## NiPtP (P21/m)
DFT (r2SCAN) results
states at Fermi level with spin-orbit coupling: 0.43 per eV per atom
cohesive energy with spin-orbit coupling: 4.79 eV/atom

## ScHfInGa (P4mm)
DFT (r2SCAN) results
states at Fermi level with spin-orbit coupling: 0.68 per eV per atom

## Sc2Rh5SnGe2 (P4/mbm)
DFT (r2SCAN) results
states at Fermi level with spin-orbit coupling: 0.44 per eV per atom

## CeThSe2 (I41/amd)
r2SCAN+rVV10 results
states at Fermi level with spin-orbit coupling: 0.78 per eV per atom

## La3BiN (P63/mmc)
r2SCAN+rVV10 results
states at Fermi level with spin-orbit coupling: 0.65 per eV per atom

## Rh2PdPt3 (P4/mmm)
DFT (r2SCAN) results
states at Fermi level with spin-orbit coupling: 1.54 per eV per atom

## Pd8AgBi2 (Immm)
DFT (r2SCAN) results
states at Fermi level with spin-orbit coupling: 0.43 per eV per atom

## PrRe2 (P63/mmc)
DFT (r2SCAN) results
states at Fermi level with spin-orbit coupling: 0.82 per eV per atom

## Sr8Sb5Te (I-4)
r2SCAN+rVV10 results
states at Fermi level with spin-orbit coupling: 0.40 per eV per atom

## MnCoSn4 (I422)
DFT (r2SCAN) results
states at Fermi level with spin-orbit coupling: 0.26 per eV per atom

## Ga3Sn5 (Cmmm)
DFT (r2SCAN) results
states at Fermi level with spin-orbit coupling: 0.45 per eV per atom

## Sc2Co3Pt (R-3m)
DFT (r2SCAN) results
states at Fermi level with spin-orbit coupling: 0.46 per eV per atom
cohesive energy with spin-orbit coupling: 5.08 eV/atom

## VIr6Al5 (Immm)
DFT (r2SCAN) results
states at Fermi level with spin-orbit coupling: 0.17 per eV per atom
cohesive energy with spin-orbit coupling: 5.98 eV/atom

## AuZnSb2 (Cm)
DFT (r2SCAN) results
states at Fermi level with spin-orbit coupling: 0.36 per eV per atom

## FrYbCuS3 (Cmcm)
r2SCAN+rVV10 results
states at Fermi level with spin-orbit coupling: 0.62 per eV per atom

## BaV2SbO8 (P-3)
r2SCAN+U results
states at Fermi level with spin-orbit coupling: 0.20 per eV per atom

## Ca3AuSi3 (C2/m)
DFT (r2SCAN) results
states at Fermi level with spin-orbit coupling: 0.22 per eV per atom

## BaPtGe (P213)
DFT (r2SCAN) results
states at Fermi level with spin-orbit coupling: 0.21 per eV per atom

## La8PtAg2 (C2/m)
DFT (r2SCAN) results
states at Fermi level with spin-orbit coupling: 0.82 per eV per atom

## Sc4CoIr2Zn (R-3m)
DFT (r2SCAN) results
states at Fermi level with spin-orbit coupling: 0.37 per eV per atom
cohesive energy with spin-orbit coupling: 5.13 eV/atom

## ordered Hf0.5Zr4.5Zn (P4/mmm)
DFT (r2SCAN) results
states at Fermi level with spin-orbit coupling: 0.97 per eV per atom
cohesive energy with spin-orbit coupling: 5.00 eV/atom

## SrIrIn4 (Pmma)
DFT (r2SCAN) results
states at Fermi level with spin-orbit coupling: 0.24 per eV per atom

## ZrRhIrIn (I-4m2)
DFT (r2SCAN) results
states at Fermi level with spin-orbit coupling: 0.25 per eV per atom

## Cs3Ag2AcF9 (P-3m1)
DFT (r2SCAN) results
states at Fermi level with spin-orbit coupling: 0.22 per eV per atom

## GaZrTe (P4/nmm)
DFT (r2SCAN) results
states at Fermi level with spin-orbit coupling: 0.42 per eV per atom

## Cu3SnF8 (C222)
r2SCAN+U results
states at Fermi level with spin-orbit coupling: 0.33 per eV per atom

## Pa2NHTe2 (Ibam)
DFT (r2SCAN) results
states at Fermi level with spin-orbit coupling: 0.75 per eV per atom

## Cu2HgIn2S5 (Cm)
DFT (r2SCAN) results
states at Fermi level with spin-orbit coupling: 0.005 per eV per atom

## Hf2V2Rh (I4/mmm)
DFT (r2SCAN) results
states at Fermi level with spin-orbit coupling: 0.76 per eV per atom
cohesive energy with spin-orbit coupling: 5.71 eV/atom

## Ta3V8Mo (P3m1)
DFT (r2SCAN) results
states at Fermi level with spin-orbit coupling: 0.57 per eV per atom

## Pd2Au8Zn (C2/m)
DFT (r2SCAN) results
states at Fermi level with spin-orbit coupling: 0.33 per eV per atom

## Mg3ZrAu2 (Pmc21)
DFT (r2SCAN) results
states at Fermi level with spin-orbit coupling: 0.50 per eV per atom